First-principles data

formula, symmetry, system, method, remark, result, observed
MnNi5, P4/mmm, -, r2SCAN, -, mean atomic volume 10.9 A^3/atom, -
BiCuF6 (bismuth copper fluoride), "C2/m, #12", -, r²SCAN+U+rVV10, -, magnitude of the Cu spin magnetic moment with spin-orbit coupling 1.20 μ_B, -
Sc-Zr-Ag compound Sc4ZrAg, "P4/mmm, #123", ε_biax = +0.8% in the (001) plane, PBEsol, -, calculated electronic band gap 0.00 eV, -
ordered Mg2RhGe0.5Si0.5, "P-6m2, #187", -, r2SCAN, -, unscreened Drude plasma energy 5.15 eV; smallest eigenvalue of the unscreened plasma frequency tensor 1.14 eV; lowest plasmon excitation energy 16.57 eV; solar energy absorption of an opaque layer 43 %; energy width ΔE of the hyperbolic window 0.31 eV, -
Ba2SrBi2, P-3m1, -, r²SCAN shifted to the HSE06 gap + SOC, -, "zero-frequency electronic refractive index 3.35; optical permittivity ε_opt 11.2; 589 nm refractive index 3.46; optical anisotropy Δn in the long-wavelength limit 0.043; refractive-index anisotropy at 589 nm 0.028; E_onset (direct absorption, α = 1/μm) 0.72 eV", -
Hf-Ti-Au compound HfTiAu, "P4/nmm, #129", -, r2SCAN, -, EFG asymmetry parameter η at the Hf site 0.01; principal component of the electric field gradient at the titanium site 3.33 ×10²¹ V/m²; EFG asymmetry parameter η at the Ti site 0.01, -
elpasolite BiAgCs2Cl6, -, -, DD-RSH-CAM with spin-orbit coupling, -, "calculated smallest vertical gap relative to the band gap Eg, both from DD-RSH-CAM 0.52 eV", -
V2O5 (vanadium oxide), "Cc, #9", -, r2SCAN, -, "refractive index n for polarisation along θ = 32° from z, φ = 0° from x 2.071; nb 2.241; refractive index n for polarisation along θ = 58° from z, φ = 180° from x 2.507", V2O5 (Pmmn): refractive index = 2.42
Sc4P3S, Cmmm, -, r2SCAN, -, principal component of the electric field gradient at the sulfur site -0.45 ×10²¹ V/m²; EFG asymmetry parameter η at the S site 0.91; size of the S NMR quadrupolar coupling CQ 0.763 MHz; highest NQR transition frequency for S 0.431 MHz, -
C4H12N2NiO6S2, "P2_1/c, #14", -, r²SCAN+rVV10, -, "RMS atomic displacement (O, a axis, 298 K) 0.125 angstrom; √⟨u_b²⟩ of O at 298 K 0.145 angstrom; 298 K rms displacement ⟨u_c²⟩^(1/2) of oxygen atoms 0.125 angstrom; RMS atomic displacement (S, a axis, 298 K) 0.097 angstrom; √⟨u_b²⟩ of S at 298 K 0.115 angstrom; 298 K rms displacement ⟨u_c²⟩^(1/2) of sulfur atoms 0.104 angstrom", -
film of ZrB2 on BP(110), -, -, r²SCAN with HSE06 band edges, this method failed a lab check: a barrier's change between two contacts on one III–V crystal; this method failed a lab check: a barrier's change between two nitrides or other such compounds on Si or Ge, n-type barrier height 1.28 eV; p-type barrier height 0.667 eV, -
Ba2FeNbO6 (barium iron niobium oxide), "P-3m1, #164", -, r²SCAN+U, -, G 74.0 GPa; tensile modulus 189 GPa; Poisson ratio 0.28; ρ_calc 6.23 g/cm^3; B 143 GPa; elastic anisotropy index Aᵁ 0.17, -
MgBeSe2 (magnesium beryllium selenide), "Cm, #8", -, r2SCAN, -, average on-site force constant of Mg 109 N/m; average on-site force constant of Be 101 N/m; average on-site force constant of Se 134 N/m, -
Fe7Co5PdNi, P4mm, -, PET-OMat-S (machine-learned potential), without LO-TO splitting, top zone-centre optical mode 267 1/cm, -
Sr9B8O2N12S5, "C2, #5", -, r²SCAN+rVV10, -, ρ_calc 3.40 g/cm^3; E_hull (compound itself excluded from the hull) 69 meV per atom; cohesive energy per atom 5.78 eV/atom, -
CuLa3SiS7, "P6_3, #173", -, r2SCAN, signs depend on the cell's orientation, frequency-doubling coefficient d31 -1.86 pm/V; frequency-doubling coefficient d33 0.26 pm/V, -
GdNdH2Cl4, "P-6m2, #187", -, r²SCAN+rVV10, -, net magnetisation (Nd-4f moments not included) 0.00 μB per formula unit, -
Mg4MnSe5, Cm, -, r²SCAN+rVV10 and HSE06, signs depend on the cell's orientation, piezoelectric charge coefficient d11 4.8 pC/N; piezoelectric charge coefficient d12 -1.8 pC/N; piezoelectric charge coefficient d13 -3.0 pC/N; piezoelectric charge coefficient d15 3.6 pC/N; piezoelectric charge coefficient d24 -8.4 pC/N; piezoelectric charge coefficient d26 -3.9 pC/N, -
AgBiTe2 (silver bismuth telluride), "Pnma, #62", -, r²SCAN shifted to the HSE06 gap + SOC, -, "zero-frequency electronic refractive index 4.55; optical permittivity ε_opt 20.7; 589 nm refractive index 4.43; optical anisotropy Δn in the long-wavelength limit 0.476; refractive-index anisotropy at 589 nm 1.012; E_onset (direct absorption, α = 1/μm) 0.76 eV", -
NaBS2O8, "P2/c, #13", -, r2SCAN, -, frequency ω of the strongest infrared-active mode 862 1/cm; intensity of the strongest IR band 2155 km/mol; total integrated IR intensity 7631 km/mol; wavenumber of the highest-lying longitudinal polar phonon 1422 1/cm, -
MgAl2TeO6, C2/c, -, r2SCAN, -, rate of change of the band gap with pressure 26.2 meV/GPa; calculated bandgap volume deformation potential αV -2.80 eV; calculated volume deformation potential of the minimum direct band gap -2.42 eV; B 107 GPa, -
MnSnF6 (manganese tin fluoride), "P312, #149", -, r²SCAN+U, -, valence-band hole effective mass within the ab plane 44 m0; hole effective mass along c 14 m0, -
MgCu2GeSe4, "I-42m, #121", at T = 300 K, r2SCAN, -, wavenumber below which vibrational modes carry 50% of the heat current 29 1/cm; wavenumber below which vibrational modes carry 90% of the heat current 76 1/cm, -
Ca3CoRhO6 (calcium cobalt rhodium oxide), "R-3c, #167", -, HSE06, -, calculated minimum direct energy gap 1.55 eV; ρ_calc 4.82 g/cm^3; E_hull (compound itself excluded from the hull) 39 meV per atom, -
VCrC (vanadium chromium carbide), "P3m1, #156", -, r²SCAN + SOC, -, μ_orb of V (spins ∥ [1 2 −3]) 0.000 μ_B; μ_orb of Cr (spins ∥ [1 2 −3]) -0.003 μ_B, -
2H-NiSrO3, -, -, r2SCAN, -, hole conductivity effective mass (directional harmonic mean) 3.632 m0, -
Al2MgSiN4, "I-42m, #121", -, r2SCAN, -, highest lattice vibrational frequency 964 1/cm; highest Γ-point LO phonon wavenumber 964 1/cm; phonon band centre 532 1/cm; ΘD from the first moment of the phonon DOS 1021 K; max. phononic bandgap width 32 1/cm; E_ZPE 98.9 meV per atom, -
Tl3LaNp2S6 (thallium lanthanum neptunium sulfide), "C2/m, #12", -, HSE06, -, calculated minimum direct energy gap 2.29 eV, -
PmBN2, "R-3c, #167", -, r2SCAN, -, mean atomic volume 12.0 A^3/atom, -
Ru5Al6, Immm, -, r2SCAN, -, energy width ΔE of the hyperbolic window 0.00 eV; mean imaginary part of the interband dielectric function from 800 to 2500 nm 29, -
La-Y-Ag compound LaY3Ag2, "P4/mmm, #123", -, PBEsol+SOC, -, calculated electronic band gap 0.00 eV, -
V-Fe-Ru compound V4FeRu3, "Pmmm, #47", -, r2SCAN, -, bulk modulus B 226 GPa, -